Calculated properties

With DFT-r2SCAN, we obtain for ScHfCoRu (F-43m) (remark: metallic, and in good metals electrons carry most of the heat) an electronic thermal conductivity by Wiedemann Franz at 300 K of 110 W/(m K), a bulk over shear modulus of 1.97, a longitudinal sound speed of 5.14 km/s, a transverse sound speed of 2.83 km/s, a mean sound speed of 3.15 km/s, a Debye temperature of 372 K and a minimum lattice thermal conductivity of 0.94 W/(m K).